DFT results

* Sc2TiRh3 (space group P4/mmm, tetragonal): r²SCAN states at the Fermi level per eV per atom of its element (Sc 3d) 0.37, states at the Fermi level per eV per atom of its element (Ti 3d) 1.23, states at the Fermi level per eV per atom of its element (Rh 4d) 0.46
* TaRu3Al2 (space group P4/mmm, tetragonal): r²SCAN states at the Fermi level per eV per atom of its element (Ta 5d) 0.20, states at the Fermi level per eV per atom of its element (Ru 4d) 0.41, states at the Fermi level per eV per atom of its element (Al 3p) 0.13
* AgAuSe2 (space group P2_1/c, monoclinic): r²SCAN states at the Fermi level per eV per atom of its element (Ag 4d) 0.079, states at the Fermi level per eV per atom of its element (Au 5d) 0.14, states at the Fermi level per eV per atom of its element (Se 4p) 0.31
* Hf3V8Sn (space group P3m1, trigonal): r²SCAN states at the Fermi level per eV per atom of its element (Hf 5d) 0.87, states at the Fermi level per eV per atom of its element (V 3d) 0.98, states at the Fermi level per eV per atom of its element (Sn 5s) 0.023, states at the Fermi level per eV per atom of its element (Sn 5p) 0.16
* FePt2 (space group Cmcm, orthorhombic): r²SCAN states at the Fermi level per eV per atom of its element (Fe 3d) 0.62, states at the Fermi level per eV per atom of its element (Pt 5d) 0.34
* CaMnAl11 (space group C2/m, monoclinic): r²SCAN states at the Fermi level per eV per atom of its element (Ca 3d) 0.29, states at the Fermi level per eV per atom of its element (Mn 3d) 0.91, states at the Fermi level per eV per atom of its element (Al 3p) 0.23
* Pt4Cu2In2B (space group I4/mmm): r²SCAN states at the Fermi level per eV per atom of its element (Pt 5d) 0.43, states at the Fermi level per eV per atom of its element (Cu 3d) 0.090, states at the Fermi level per eV per atom of its element (In 5s) 0.080, states at the Fermi level per eV per atom of its element (In 5p) 0.36, states at the Fermi level per eV per atom of its element (B 2p) 0.33
* Sc2In3UTe6 (space group C2/m): r2SCAN+rVV10 states at the Fermi level per eV per atom of its element (Sc 3d) 0.12, states at the Fermi level per eV per atom of its element (In 5s) 0.004, states at the Fermi level per eV per atom of its element (In 5p) 0.003, states at the Fermi level per eV per atom of its element (U 6d) 0.097, states at the Fermi level per eV per atom of its element (U 5f) 0.012, states at the Fermi level per eV per atom of its element (Te 5s) 0.001
* AuTi3S6 (space group R-3, rhombohedral): r²SCAN states at the Fermi level per eV per atom of its element (Au 5d) 0.091, states at the Fermi level per eV per atom of its element (Ti 3d) 0.83, states at the Fermi level per eV per atom of its element (S 3p) 0.099
* La3NiPd2Sn3 (space group P-62m, hexagonal): r²SCAN states at the Fermi level per eV per atom of its element (La 5d) 0.27, states at the Fermi level per eV per atom of its element (La 4f) 0.027, states at the Fermi level per eV per atom of its element (Ni 3d) 0.25, states at the Fermi level per eV per atom of its element (Pd 4d) 0.068, states at the Fermi level per eV per atom of its element (Sn 5s) 0.027, states at the Fermi level per eV per atom of its element (Sn 5p) 0.13
* VRhAl5 (space group P4/mmm, tetragonal): r²SCAN states at the Fermi level per eV per atom of its element (V 3d) 1.15, states at the Fermi level per eV per atom of its element (Rh 4d) 0.27, states at the Fermi level per eV per atom of its element (Al 3p) 0.19
* Y4RuIr3 (space group P4/mmm, tetragonal): r²SCAN states at the Fermi level per eV per atom of its element (Y 4d) 0.19, states at the Fermi level per eV per atom of its element (Ru 4d) 0.42, states at the Fermi level per eV per atom of its element (Ir 5d) 0.37